First-principles data

Crystal, Symmetry, Method, Result
Cu3VO4, "C2/c, monoclinic", DFT-r2SCAN, cell volume V 366.1 Å³; number of atoms in the cell 32; volume per atom 11.44 Å³
TiSi2O6, C2, DFT-PBE, unit-cell volume 277.7 Å³; number of formula units Z 2
ScTi5In2, Amm2, DFT-r2SCAN, cell volume 311.0 Å³; number of atoms in the cell 16
CsICl2, P63/mmc, PET-OMat-S (machine-learned potential), cell volume V 444.4 Å³; number of formula units Z 2
La3Pd4Si4, "Immm, orthorhombic", DFT-r2SCAN, conventional cell volume 451.2 Å³; number of formula units Z 2
Al7AsSb6, "I-4m2, tetragonal", DFT-r2SCAN, cell volume 796.9 Å³; number of formula units Z 2
ordered Al0.625Ga0.375As0.75Sb0.25, "Cm, monoclinic", GFN1-xTB (tight binding), volume of the conventional unit cell (32 atoms) 746.0 Å³
SrBi2O6, "P-31m, trigonal", DFT-HSE06, unit cell volume (9 atoms) 143.4 Å³
PtAg2H2, "C2/m, monoclinic", DFT-PBEsol, volume of the unit cell 113.8 Å³; number of formula units Z 2
chalcopyrite CdSiAs2, -, HSEsol, unit-cell volume 373.3 Å³; number of atoms in the cell 16
SrIn2As2, P63/mmc, r2SCAN+D4, volume of the conventional unit cell 282.1 Å³; number of formula units Z 2
BeSiP2, "Pmn2_1, orthorhombic", DFT-PBEsol, unit cell volume 132.3 Å³; number of formula units Z 2; volume per atom 16.53 Å³
C9H9NO3, "P-1, triclinic", r2SCAN+rVV10, cell volume (Z = 2) 403.5 Å³; volume per atom 9.170 Å³
YbNi2H7, "P6/mmm, hexagonal", DFT-r2SCAN, unit cell volume 68.40 Å³; number of formula units Z 1
Fe5Ni7, "P4/mmm, tetragonal", DFT-r2SCAN, volume of the unit cell 132.7 Å³; number of atoms in the cell 12
In6N3PAs2, P31m, DFT-PBEsol, volume of the unit cell 250.2 Å³; number of formula units Z 1; volume per atom 20.85 Å³
ordered ScSe0.25S0.75, "Cmmm, orthorhombic", DFT-r2SCAN, conventional cell volume 293.8 Å³; number of atoms in the cell 16
CoNiBe2, P4/mmm, DFT-r2SCAN, unit cell volume 34.24 Å³; number of formula units Z 1
Ir2Cd3, "P-3m1, trigonal", DFT-HSE06, volume of the conventional unit cell 96.43 Å³; number of formula units Z 1
Rb2PtH6, "Fm-3m, cubic", DFT-PBEsol, volume of the unit cell (36 atoms) 597.2 Å³; volume per atom 16.59 Å³
NbPt2S6, C2/m, rVV10, cell volume V (Z = 2) 371.7 Å³
TiO2, "P3_121, trigonal", rigid-ion Morse (force field), cell volume (9 atoms) 172.7 Å³
TiNb2Se6, "R-3, rhombohedral", rev-vdW-DF2, unit-cell volume (hexagonal axes) 580.6 Å³; number of formula units Z 3
ordered Ti0.5Zr0.5Si, "Pmc2_1, orthorhombic", DFT-PBE, unit-cell volume 131.6 Å³; number of atoms in the cell 8
Sr2CmO4, "Pbam, orthorhombic", DFT-r2SCAN, unit cell volume 225.5 Å³; number of atoms in the cell 14
Th2Zn3Sb3N2, "Imm2, orthorhombic", DFT-r2SCAN, volume of the unit cell (20 atoms) 454.8 Å³; volume per atom 22.74 Å³
ThRuInH2, "P6_3/mmc, hexagonal", DFT-PBEsol, unit cell volume (Z = 2) 145.6 Å³
B1 InN, -, DFT-PBE, volume of the unit cell 106.1 Å³; number of atoms in the cell 8
CaY2Se4, "P2/m, monoclinic", HSEsol, volume of the conventional unit cell (Z = 1) 193.0 Å³
NbO2F, "P4/mmm, tetragonal", DFT-PBEsol, unit cell volume 60.35 Å³; number of formula units Z 1
Ti4NbGe3, "P-31m, trigonal", DFT-r2SCAN, volume of the unit cell (Z = 2) 261.6 Å³
B-Ta2O5, C2/c, DFT-r2SCAN, unit cell volume (Z = 4) 335.2 Å³